DFT results

r²SCAN run on wurtzite-stannite Cu2ZnSiS4 finished: volume of the conventional unit cell (Z = 2) = 286.6 Å³, volume per atom = 17.91 Å³
r2SCAN+rVV10 run on Ca1 In1 [I4/mmm, #139] finished: volume of the conventional unit cell = 444.5 Å³, number of atoms in the cell = 16
r²SCAN run on Ba1 Cu2 F7 [Imma, #74] finished: volume of the conventional unit cell = 610.8 Å³, number of atoms in the cell = 40
r2SCAN+U run on CaTi2O4 [Cmcm] finished: volume of the conventional unit cell (Z = 4) = 309.7 Å³